Simulation summary

Compound	Symmetry	System	Theory	Adsorption energy of H by r2SCAN [eV]
Hf3Ge2	P4/mbm	(001) surface, slab: large	r2SCAN meta-GGA	-1.18